We ran DFT (PBEsol) on VCa₃N₃ (Cmcm) and found that its cell volume is 435.3 Å³ and its number of atoms in the cell is 28.

When Ga₂InGe (R-3m) is calculated with HSE06 hybrid DFT, the cell volume (hexagonal axes, Z = 3) is 250.5 Å³.

When TiZr₂Te₆ (R-3) is calculated with BEEF-vdW, the cell volume (hexagonal axes) is 836.9 Å³, the number of atoms in the cell is 27 and the volume per atom is 31.00 Å³.

When L10 MnNi (P4/mmm) is calculated with r2SCAN meta-GGA (remark: doubtful: it relaxed to a cell whose proportions differ from the given one's by over 8%), the cell volume is 24.08 Å³ and the number of atoms in the cell is 2.